First-principles data

compound; space group; method; remark; unit cell volume [Å³]; number of atoms in the cell
Fe; Fm-3m, No. 225; PBE; doubtful; 40.90; 4